Formula; Space group; Functional; Result
TiHfGe₂Te₂; P4mm, #99; HSE06 hybrid DFT; "unit cell volume 120.7 Å³; number of formula units Z 1; volume per atom 20.12 Å³"
HfCs₂Te₃; P2₁/c, #14; r²SCAN+rVV10; unit cell volume (Z = 4) 975.4 Å³
CdMg₂O₃; P-3m1, #164; PET-OMAD-S (machine-learned potential); unit-cell volume (Z = 1) 63.40 Å³
zinc-blende BeSe; F-43m; r²SCAN+rVV10; "unit cell volume 136.5 Å³; number of formula units Z 4"